DFT results

Within DFT-LDA, ScTeH [P-6m2] is found to have an elastic Debye temperature of 446.4 K.

C28H12F4N4O2S2 [P-1] was studied in r2SCAN+rVV10, where its mean Bader basin volume (C) equals 9.0 Å³, its mean Bader basin volume (H) equals 6.3 Å³, its mean Bader basin volume (O) equals 14.3 Å³, its mean Bader basin volume (N) equals 22.4 Å³, its mean Bader basin volume (S) equals 24.1 Å³ and its mean Bader basin volume (F) equals 14.4 Å³.

Within r2SCAN+rVV10, Cs2Hg6S7 [P42nm] is found to have an electrons per atom (filled shells, Cs 5p) of 6.0, a band centre from the valence band top (filled shells, Cs 5p) of -8.07 eV, an electrons per atom (filled shells, Hg 5d) of 9.9, a band centre from the valence band top (filled shells, Hg 5d) of -6.42 eV, an electrons per atom (filled shells, S 3p) of 5.0 and a band centre from the valence band top (filled shells, S 3p) of -2.25 eV.

RbSc5Te8 [C2/m] was studied in r2SCAN meta-GGA, where its calculated band gap equals 0.67 eV.